r2SCAN+U gives AgNiPd2O6 in C2/m (at 600 K) a median free path ℓ of the phonons that carry heat of 4.6 nm, a median heat-carrier speed of 3.1 km/s and a median relaxation time τ of the heat carriers of 1.4 ps.
r2SCAN+U predicts that CrAlMgO4 in Imma, orthorhombic (at T = 600 K) has a median free path ℓ of the phonons that carry heat of 48 nm, a median heat-carrier speed of 5.0 km/s and a median relaxation time τ of the heat carriers of 9.0 ps.
r2SCAN meta-GGA gives AuCuNa4As2 in C2/m, monoclinic (at T = 300 K) a median free path ℓ of the phonons that carry heat of 17 nm, a median heat-carrier speed of 1.7 km/s and a median relaxation time τ of the heat carriers of 8.7 ps.
r2SCAN meta-GGA gives CuLa3O2S3 in Pnma, orthorhombic (at T = 300 K) a median free path ℓ of the phonons that carry heat of 37 nm, a median heat-carrier speed of 2.4 km/s and a median relaxation time τ of the heat carriers of 12 ps.
r2SCAN meta-GGA predicts that Ga7S10 in R32, rhombohedral (at T = 300 K) has a median free path ℓ of the phonons that carry heat of 180 nm, a median heat-carrier speed of 2.3 km/s and a median relaxation time τ of the heat carriers of 62 ps.
r2SCAN meta-GGA predicts that Hf3N4 in Fd-3m (at 600 K) has a median free path ℓ of the phonons that carry heat of 34 nm, a median heat-carrier speed of 3.0 km/s and a median relaxation time τ of the heat carriers of 12 ps.
r2SCAN+U gives NdMn2O5 in Pbam (at 300 K) a median free path ℓ of the phonons that carry heat of 120 nm, a median heat-carrier speed of 3.4 km/s and a median relaxation time τ of the heat carriers of 25 ps.
r2SCAN meta-GGA gives SnMgF6 in R-3, rhombohedral (at T = 600 K) a median free path ℓ of the phonons that carry heat of 7.6 nm, a median heat-carrier speed of 2.7 km/s and a median relaxation time τ of the heat carriers of 2.7 ps.
r2SCAN meta-GGA predicts that TmPO4 in I4_1/amd, tetragonal (at T = 600 K) has a median free path ℓ of the phonons that carry heat of 35 nm, a median heat-carrier speed of 3.4 km/s and a median relaxation time τ of the heat carriers of 11 ps.
r2SCAN meta-GGA predicts that MgCr2Se4 in Fd-3m (at 300 K) has a median free path ℓ of the phonons that carry heat of 130 nm, a median heat-carrier speed of 2.5 km/s and a median relaxation time τ of the heat carriers of 52 ps.
r2SCAN meta-GGA gives Ru2MgO6 in P-31m, trigonal (at T = 600 K) a median free path ℓ of the phonons that carry heat of 7.1 nm, a median heat-carrier speed of 2.9 km/s and a median relaxation time τ of the heat carriers of 2.3 ps.
r2SCAN+rVV10 gives In5AgS8 in P-42m, tetragonal (at T = 600 K) a median free path ℓ of the phonons that carry heat of 8.8 nm, a median heat-carrier speed of 1.6 km/s and a median relaxation time τ of the heat carriers of 4.9 ps.
r2SCAN meta-GGA gives BiGeSbO6 in P312, trigonal (at T = 300 K) a median free path ℓ of the phonons that carry heat of 19 nm, a median heat-carrier speed of 2.5 km/s and a median relaxation time τ of the heat carriers of 9.2 ps.
r2SCAN meta-GGA predicts that Zn4MgS5 in P3m1, trigonal (at T = 300 K) has a median free path ℓ of the phonons that carry heat of 250 nm, a median heat-carrier speed of 2.6 km/s and a median relaxation time τ of the heat carriers of 83 ps.
r2SCAN meta-GGA gives double perovskite ScNaCs2F6 (at T = 300 K) a median free path ℓ of the phonons that carry heat of 19 nm, a median heat-carrier speed of 2.1 km/s and a median relaxation time τ of the heat carriers of 8.0 ps.
r2SCAN+rVV10 gives BaP4Te2 in Pnma, orthorhombic (at T = 300 K) a median free path ℓ of the phonons that carry heat of 18 nm, a median heat-carrier speed of 1.9 km/s and a median relaxation time τ of the heat carriers of 9.0 ps.
r2SCAN meta-GGA gives GaInMgS4 in I-4, tetragonal (at T = 600 K) a median free path ℓ of the phonons that carry heat of 43 nm, a median heat-carrier speed of 2.3 km/s and a median relaxation time τ of the heat carriers of 15 ps.
r2SCAN+rVV10 gives BiSeI in Pnma, orthorhombic (at T = 600 K) a median free path ℓ of the phonons that carry heat of 5.3 nm, a median heat-carrier speed of 1.1 km/s and a median relaxation time τ of the heat carriers of 4.3 ps.
r2SCAN+rVV10 gives La2CaSe4 in I-42d, tetragonal (at T = 300 K) a median free path ℓ of the phonons that carry heat of 13 nm, a median heat-carrier speed of 2.1 km/s and a median relaxation time τ of the heat carriers of 5.4 ps.
r2SCAN meta-GGA predicts that corundum-type Ga2O3 (at T = 600 K) has a median free path ℓ of the phonons that carry heat of 22 nm, a median heat-carrier speed of 3.9 km/s and a median relaxation time τ of the heat carriers of 4.4 ps.
r2SCAN meta-GGA predicts that EuBi2O4Cl in P4/mmm (at 600 K) has a median free path ℓ of the phonons that carry heat of 11 nm, a median heat-carrier speed of 2.2 km/s and a median relaxation time τ of the heat carriers of 5.6 ps.
r2SCAN meta-GGA gives half-Heusler SnPtTi (at T = 600 K) a median free path ℓ of the phonons that carry heat of 62 nm, a median heat-carrier speed of 2.4 km/s and a median relaxation time τ of the heat carriers of 22 ps.
r2SCAN+U gives V4NiCuO12 in C2, monoclinic (at T = 300 K) a median free path ℓ of the phonons that carry heat of 9.4 nm, a median heat-carrier speed of 2.6 km/s and a median relaxation time τ of the heat carriers of 3.4 ps.
r2SCAN meta-GGA predicts that Zn3Se2S in Cc, monoclinic (at T = 300 K) has a median free path ℓ of the phonons that carry heat of 230 nm, a median heat-carrier speed of 2.5 km/s and a median relaxation time τ of the heat carriers of 77 ps.
r2SCAN meta-GGA predicts that B2 CuPd in Pm-3m, cubic (at T = 300 K) has a median free path ℓ of the phonons that carry heat of 6.2 nm, a median heat-carrier speed of 2.8 km/s and a median relaxation time τ of the heat carriers of 2.0 ps.
r2SCAN+rVV10 predicts that MoTe2 in P-6m2 (at 600 K) has a median free path ℓ of the phonons that carry heat of 42 nm, a median heat-carrier speed of 2.2 km/s and a median relaxation time τ of the heat carriers of 18 ps.
r2SCAN meta-GGA predicts that Ba3Sc2H2O5 in I4/mmm (at 600 K) has a median free path ℓ of the phonons that carry heat of 30 nm, a median heat-carrier speed of 2.6 km/s and a median relaxation time τ of the heat carriers of 9.3 ps.
r2SCAN+U gives WNiO4 in C2/m, monoclinic (at T = 300 K) a median free path ℓ of the phonons that carry heat of 66 nm, a median heat-carrier speed of 2.6 km/s and a median relaxation time τ of the heat carriers of 16 ps.
r2SCAN+rVV10 predicts that Li3LaTe3 in R-3 (at 300 K) has a median free path ℓ of the phonons that carry heat of 71 nm, a median heat-carrier speed of 1.7 km/s and a median relaxation time τ of the heat carriers of 40 ps.
r2SCAN meta-GGA gives D0a Ni3Nb (at T = 300 K) a median free path ℓ of the phonons that carry heat of 14 nm, a median heat-carrier speed of 2.5 km/s and a median relaxation time τ of the heat carriers of 7.3 ps.
r2SCAN meta-GGA gives MoDyB4 in Pbam, orthorhombic (at T = 300 K) a median free path ℓ of the phonons that carry heat of 260 nm, a median heat-carrier speed of 4.4 km/s and a median relaxation time τ of the heat carriers of 59 ps.
r2SCAN meta-GGA gives RbYS4 in P4/nbm (at 600 K) a median free path ℓ of the phonons that carry heat of 6.6 nm, a median heat-carrier speed of 2.5 km/s and a median relaxation time τ of the heat carriers of 2.8 ps.